DFT results

| Compound | Symmetry | Functional | Result |
|---|---|---|---|
| In7Te10 | R32, No. 155 | r2SCAN+rVV10 | density-of-states mass of the electrons 1.25 mₑ; electron mass in the lightest direction 0.54 mₑ; electron mass in the heaviest direction 1.29 mₑ; electrons' distance to the next band at their edge 0.35 eV; density-of-states mass of the holes 5.47 mₑ; hole mass in the lightest direction 2.73 mₑ |
| Ga3BO6 | Pna2_1, No. 33 | DFT-r2SCAN | density-of-states mass of the electrons 0.35 mₑ; electron mass in the lightest direction 0.35 mₑ; electron mass in the heaviest direction 0.36 mₑ; electrons' distance to the next band at their edge 2.16 eV; density-of-states mass of the holes 5.25 mₑ; hole mass in the lightest direction 2.26 mₑ |
| PbSnI4 | Pmm2 | DFT-r2SCAN | density-of-states mass of the electrons 0.81 mₑ; electron mass in the lightest direction 0.09 mₑ; electron mass in the heaviest direction 8.14 mₑ; electrons' distance to the next band at their edge 0.30 eV; density-of-states mass of the holes 0.99 mₑ; hole mass in the lightest direction 0.36 mₑ |
| Ga4GeSiS4 | R3m, No. 160 | r2SCAN+rVV10 | density-of-states mass of the electrons 0.50 mₑ; electron mass in the lightest direction 0.35 mₑ; electron mass in the heaviest direction 0.57 mₑ; electrons' distance to the next band at their edge 0.49 eV; density-of-states mass of the holes 1.15 mₑ; hole mass in the lightest direction 0.27 mₑ |
| SnI2 | Pmma, No. 51 | DFT-r2SCAN | density-of-states mass of the electrons 0.98 mₑ; electron mass in the lightest direction 0.08 mₑ; electron mass in the heaviest direction 19.99 mₑ; electrons' distance to the next band at their edge 1.02 eV; density-of-states mass of the holes 1.54 mₑ; hole mass in the lightest direction 0.92 mₑ |
| HfAsI | Pmmn | r2SCAN+D4 | density-of-states mass of the electrons 1.74 mₑ; electrons' least distance to the next band, among the states near their edge 0.00 eV; electron mass in the lightest direction 0.47 mₑ; electron mass in the heaviest direction 4.35 mₑ; electrons' distance to the next band at their edge 0.04 eV; density-of-states mass of the holes 0.33 mₑ |
| elpasolite Cs2NaBiBr6 | - | r2SCAN+rVV10 | density-of-states mass of the electrons 1.22 mₑ; electron mass in the lightest direction 0.47 mₑ; electron mass in the heaviest direction 0.47 mₑ; electrons' distance to the next band at their edge 1.19 eV; density-of-states mass of the holes 7.50 mₑ; hole mass in the lightest direction 2.35 mₑ |
| SmMnSbO | P4/nmm, No. 129 | DFT-r2SCAN | density-of-states mass of the electrons 4.26 mₑ; electron mass in the lightest direction 2.31 mₑ; electron mass in the heaviest direction 2.90 mₑ; electrons' distance to the next band at their edge 0.00 eV; density-of-states mass of the holes 2.98 mₑ; hole mass in the lightest direction 0.35 mₑ |
| ThFeAsN | P4/nmm, No. 129 | DFT-r2SCAN | density-of-states mass of the electrons 0.90 mₑ; electron mass in the lightest direction 0.54 mₑ; electron mass in the heaviest direction 2.09 mₑ; electrons' distance to the next band at their edge 0.85 eV; density-of-states mass of the holes 1.49 mₑ; hole mass in the lightest direction 0.45 mₑ |
| Sb2Se2S | R-3m, No. 166 | r2SCAN+rVV10 | density-of-states mass of the electrons 0.13 mₑ; electron mass in the lightest direction 0.15 mₑ; electron mass in the heaviest direction 0.15 mₑ; electrons' distance to the next band at their edge 0.88 eV; density-of-states mass of the holes 0.17 mₑ; hole mass in the lightest direction 0.14 mₑ |
| TlSbAs4S2 | Pc, No. 7 | r2SCAN+rVV10 | density-of-states mass of the electrons 0.64 mₑ; electron mass in the lightest direction 0.17 mₑ; electron mass in the heaviest direction 0.84 mₑ; electrons' distance to the next band at their edge 1.11 eV; density-of-states mass of the holes 4.01 mₑ; hole mass in the lightest direction 0.61 mₑ |
| NaSbO2 | C2/c, No. 15 | DFT-r2SCAN | density-of-states mass of the electrons 0.45 mₑ; electron mass in the lightest direction 0.28 mₑ; electron mass in the heaviest direction 0.71 mₑ; electrons' distance to the next band at their edge 1.66 eV; density-of-states mass of the holes 2.27 mₑ; hole mass in the lightest direction 0.62 mₑ |